Simulation summary

| Compound | Space group | Method | Unscreened plasma energy of free electrons [eV] | Least unscreened plasma energy over polarisations [eV] | Plasmonic quality −ε1/ε2 at 633 nm | Sunlight absorbed by an opaque piece [%] | Daylight through a 10 nm film [%] | Width of hyperbolic range [eV] |
|---|---|---|---|---|---|---|---|---|
| Pd8GaSn2 | #71 | r2SCAN | 4.92 | 4.67 | 0.42 | 35 | 26 | 0.00 |